We ran r2SCAN meta-GGA on BaPd2As2 (P4/nmm) and found that its dNN(Pd–As) is 2.56 Å and its dNN(Ba–As) is 3.40 Å.
When CoNiSn4 (P4/mmm) is calculated with r2SCAN meta-GGA, the dNN(Co–Sn) is 2.66 Å and the dNN(Ni–Sn) is 2.68 Å.
When Ce3In5 (Cmcm) is calculated with r2SCAN meta-GGA, the In–In nearest-neighbor distance is 3.02 Å and the dNN(Ce–In) is 3.22 Å.
We ran r2SCAN meta-GGA on La3MgAlS7 (P6_3) and found that its dNN(Al–S) is 2.22 Å, its dNN(Mg–S) is 2.57 Å and its dNN(La–S) is 2.87 Å.
We ran r2SCAN meta-GGA on Sc2S3 (C2/m) and found that its dNN(Sc–S) is 2.55 Å.
When Tl3Pb2NbS6 (C2/m) is calculated with r2SCAN+rVV10, the dNN(Nb–S) is 2.48 Å, the dNN(Pb–S) is 2.88 Å and the dNN(Tl–S) is 3.05 Å.
We ran r2SCAN+rVV10 on WTeSe3Br (P-1) and found that its Se–Se nearest-neighbor distance is 2.31 Å, its dNN(W–Se) is 2.56 Å, its dNN(Te–Se) is 2.71 Å and its dNN(Te–Br) is 2.76 Å.
When V5O12 (P1) is calculated with r2SCAN+U, the dNN(V–O) is 1.63 Å.
When BaMo6Se8 Chevrel phase is calculated with r2SCAN meta-GGA, the dNN(Mo–Se) is 2.51 Å and the dNN(Ba–Se) is 3.11 Å.
We ran r2SCAN meta-GGA on Nd2InGe2 (P4/mbm) and found that its Ge–Ge nearest-neighbor distance is 2.51 Å, its dNN(In–Ge) is 3.02 Å and its dNN(Nd–Ge) is 3.07 Å.
We ran r2SCAN meta-GGA on La5MgAl3 (P6_3/mcm) and found that its dNN(La–Al) is 3.14 Å, its La–La nearest-neighbor distance is 3.41 Å and its Mg–Mg nearest-neighbor distance is 3.41 Å.
We ran r2SCAN meta-GGA on PtAu2Al6 (Immm) and found that its dNN(Pt–Al) is 2.54 Å and its dNN(Au–Al) is 2.60 Å.